Calculations on the (001) surface of zinc molybdenum oxide (ZnMoO$_{4}$) [No. 2] (top layer 3 O, then Zn) with DFT (r2SCAN) yield a surface energy of 0.37 J/m².
With DFT (r2SCAN), we obtain for intermetallic ScPd$_{5}$Pt$_{6}$ [No. 71] a nearest neighbours (Pd–Pd) of 2.76 Å, a nearest neighbours (Sc–Pd) of 2.76 Å and a nearest neighbours (Pt–Pt) of 2.77 Å.
Calculations on Ti2CSi [P63/mmc] (+1% biaxial strain in the (0001) plane) with DFT (r2SCAN) yield a lowest optical phonon at the zone centre (negative if imaginary) of 119.8 cm⁻¹.
With r²SCAN+rVV10, we obtain for C$_{12}$H$_{10}$N$_{2}$S$_{6}$ [No. 2] an energy above hull of 314 meV/atom, a cohesive energy of 4.65 eV/atom and a density of 1.64 g/cm³.